{"formula": "Pt5Ni6W", "sg": "Immm", "xc": "r²SCAN", "states at the Fermi level per eV per atom of its element (W 5d)": 0.64, "states at the Fermi level per eV per atom of its element (Ni 3d)": 0.95, "states at the Fermi level per eV per atom of its element (Pt 5d)": 0.63}
{"formula": "CaBa14Na21N6", "sg": "C2/m", "xc": "r²SCAN", "states at the Fermi level per eV per atom of its element (Ba 5d)": 0.46, "states at the Fermi level per eV per atom of its element (Ca 3d)": 0.019, "states at the Fermi level per eV per atom of its element (N 2p)": 0.089}
{"formula": "Ag6Ba5", "sg": "Cmmm", "xc": "r²SCAN", "states at the Fermi level per eV per atom of its element (Ba 5d)": 0.83, "states at the Fermi level per eV per atom of its element (Ag 4d)": 0.024}
{"formula": "Ga3Zn4CuLa2", "sg": "P-4m2", "xc": "r²SCAN", "states at the Fermi level per eV per atom of its element (La 5d)": 0.81, "states at the Fermi level per eV per atom of its element (La 4f)": 0.081, "states at the Fermi level per eV per atom of its element (Cu 3d)": 0.10, "states at the Fermi level per eV per atom of its element (Zn 3d)": 0.013, "states at the Fermi level per eV per atom of its element (Ga 4s)": 0.024, "states at the Fermi level per eV per atom of its element (Ga 4p)": 0.35}
{"formula": "Ba2Rh3PtSb4", "sg": "P-4m2", "xc": "r²SCAN", "states at the Fermi level per eV per atom of its element (Ba 5d)": 0.44, "states at the Fermi level per eV per atom of its element (Rh 4d)": 0.64, "states at the Fermi level per eV per atom of its element (Pt 5d)": 0.43, "states at the Fermi level per eV per atom of its element (Sb 5s)": 0.037, "states at the Fermi level per eV per atom of its element (Sb 5p)": 0.44}
{"formula": "Zr4ZnS8", "sg": "R-3m", "xc": "r²SCAN", "states at the Fermi level per eV per atom of its element (Zn 3d)": 0.005, "states at the Fermi level per eV per atom of its element (Zr 4d)": 1.05, "states at the Fermi level per eV per atom of its element (S 3p)": 0.10}
{"formula": "Mn4Ti2Ge3C3", "sg": "C2/c", "xc": "r²SCAN", "states at the Fermi level per eV per atom of its element (Ti 3d)": 0.45, "states at the Fermi level per eV per atom of its element (Mn 3d)": 0.39, "states at the Fermi level per eV per atom of its element (Ge 4s)": 0.030, "states at the Fermi level per eV per atom of its element (Ge 4p)": 0.14, "states at the Fermi level per eV per atom of its element (C 2p)": 0.072}
{"formula": "Sc3NSe", "sg": "Cmcm", "xc": "r²SCAN", "states at the Fermi level per eV per atom of its element (Sc 3d)": 0.78, "states at the Fermi level per eV per atom of its element (N 2p)": 0.069, "states at the Fermi level per eV per atom of its element (Se 4p)": 0.054}
{"formula": "GaInCa2", "sg": "Fm-3m", "xc": "r²SCAN", "states at the Fermi level per eV per atom of its element (Ca 3d)": 0.31, "states at the Fermi level per eV per atom of its element (In 5s)": 0.034, "states at the Fermi level per eV per atom of its element (In 5p)": 0.52, "states at the Fermi level per eV per atom of its element (Ga 4s)": 0.070, "states at the Fermi level per eV per atom of its element (Ga 4p)": 0.42}
{"formula": "SnPt3La2Ge4", "sg": "P-4m2", "xc": "r²SCAN", "states at the Fermi level per eV per atom of its element (Ge 4p)": 0.21}
{"formula": "Al5Ca3Ba2Si5", "sg": "P-6m2", "xc": "r²SCAN", "states at the Fermi level per eV per atom of its element (Ba 5d)": 0.83, "states at the Fermi level per eV per atom of its element (Ca 3d)": 0.47, "states at the Fermi level per eV per atom of its element (Al 3p)": 0.22, "states at the Fermi level per eV per atom of its element (Si 3p)": 0.18}
{"formula": "Ca5Rh2", "sg": "C2/c", "xc": "r²SCAN", "states at the Fermi level per eV per atom of its element (Ca 3d)": 0.34, "states at the Fermi level per eV per atom of its element (Rh 4d)": 0.21}
{"formula": "In3Nb4Zr2C3", "sg": "C2/c", "xc": "r²SCAN", "states at the Fermi level per eV per atom of its element (Zr 4d)": 0.41, "states at the Fermi level per eV per atom of its element (Nb 4d)": 0.61, "states at the Fermi level per eV per atom of its element (In 5s)": 0.010, "states at the Fermi level per eV per atom of its element (In 5p)": 0.15, "states at the Fermi level per eV per atom of its element (C 2p)": 0.059}
{"formula": "Zn2Zr3", "sg": "P4/mmm", "xc": "r²SCAN", "states at the Fermi level per eV per atom of its element (Zr 4d)": 0.71, "states at the Fermi level per eV per atom of its element (Zn 3d)": 0.008}
{"formula": "RhIrGa4", "sg": "I41/amd", "xc": "r²SCAN", "states at the Fermi level per eV per atom of its element (Rh 4d)": 0.55, "states at the Fermi level per eV per atom of its element (Ir 5d)": 0.54, "states at the Fermi level per eV per atom of its element (Ga 4s)": 0.053, "states at the Fermi level per eV per atom of its element (Ga 4p)": 0.33}
{"formula": "Hf7B4C4", "sg": "Immm", "xc": "r²SCAN", "states at the Fermi level per eV per atom of its element (Hf 5d)": 0.23, "states at the Fermi level per eV per atom of its element (B 2p)": 0.051, "states at the Fermi level per eV per atom of its element (C 2p)": 0.091}